First-principles data

HfZr2Ni4Si4 (Immm) by DFT (r2SCAN) → unscreened Drude plasma energy 2.04 eV, smallest principal Drude plasma energy ħω_p 1.28 eV, lowest volume plasmon energy E_p 19.31 eV, solar absorptance α_s (opaque) 47 %, light transmittance τ_v of a 10 nm layer 24 %, energy width ΔE of the hyperbolic window 0.00 eV
Hf3NbMn4 (Pmmm, orthorhombic) by DFT (r2SCAN) → net magnetization 0.54 T, DOS spin polarization at E_F -26 %
Ba2Bi2O5 (P21/c, monoclinic), for T = 300 K by DFT (r2SCAN) → a-axis phonon thermal conductivity κ_ph 1.4 W/(m K), lattice thermal conductivity κ_l in the b direction 1.3 W/(m K), LTC along the c-axis 1.4 W/(m K)
Sc6MoO12 (R-3, rhombohedral) by DFT (r2SCAN) → root-mean-square displacement of Sc along one axis at 0 K 0.042 Å, root-mean-square displacement of Mo along one axis at 0 K 0.031 Å, root-mean-square displacement of O along one axis at 0 K 0.055 Å
Cs2PdAt2Cl4 (I4/mmm) by r2SCAN+rVV10 → zz component of the Cs electric-field-gradient tensor in its principal axis system 2.95 ×10²¹ V/m², asymmetry parameter of the electric field gradient at Cs 0.00, magnitude of e²qQ/h at the Cs site 0.245 MHz, highest-frequency Cs NQR line 0.052 MHz, zz component of the At electric-field-gradient tensor in its principal axis system 261 ×10²¹ V/m², asymmetry parameter of the electric field gradient at At 0.00
alpha-beryllium sulfate by DFT (r2SCAN) → frequency of the strongest IR mode 1136 cm^-1, intensity of the strongest infrared line 1668 km/mol, infrared intensity sum 4790 km/mol, frequency of the highest polar LO mode 1270 cm^-1
B2CS (I-42d, tetragonal) by DFT (r2SCAN) → Fröhlich α (electrons) 0.163, conduction-band polaron binding energy 19 meV, electron polaron effective mass 0.39 mₑ, Fröhlich coupling constant α for holes 0.161, polaron binding energy for holes 19 meV, polaron effective mass m_p* (holes) 0.40 mₑ
hexagonal La2O3 (P-3m1), interstitial Si by hybrid DFT (HSE06) (remark: further charges may be stable) → (4+/2+) defect level above the top of the valence band 3.28 eV, (4+/2+) defect level below the bottom of the conduction band 1.99 eV, (2+/0) defect level above the top of the valence band 4.23 eV, (2+/0) defect level below the bottom of the conduction band 1.05 eV
La3Pd6Zn2 (Im-3m) by DFT (r2SCAN) → enthalpy of formation -0.78 eV/atom
Pt4CuGa(100) surface (C2/m, monoclinic), 22.0 Å slab by optPBE-vdW → calculated E_gap 0.00 eV
BaSrMgTeO6 (F-43m, cubic) by DFT (r2SCAN) → slope of E_g(T) at 300 K from lattice expansion alone -0.31 meV/K, implicit (lattice dilation) part of the zero-point bandgap correction -71 meV, ΔE_g(300 K) from thermal expansion (incl. zero-point) -133 meV
BiScS3 (P21/m, monoclinic), temperature: 300, mass of: Bi, mass: 121.8 by Boltzmann equation in r2SCAN+D4, with Bi's mass set to 121.8 → κ_l,avg (300 K, BTE, r2SCAN, mass of one element modified) 4.95 W/(m K), lattice thermal conductivity along the most conductive direction at 300 K (BTE, r2SCAN, atomic mass of one element changed) 7.29 W/(m K), lattice thermal conductivity along the least conductive direction at 300 K (BTE, r2SCAN, one element's atomic mass modified) 1.36 W/(m K), lattice thermal conductivity anisotropy κ_max/κ_min at 300 K with one element's mass changed (BTE, r2SCAN) 5.35, direction-averaged κ_L at 300 K without isotope scattering (r2SCAN phonon BTE, modified atomic mass for one element) 4.96 W/(m K), average frequency-normalised phonon broadening at 300 K from Boltzmann transport in r2SCAN with a modified mass for one element 1.75 %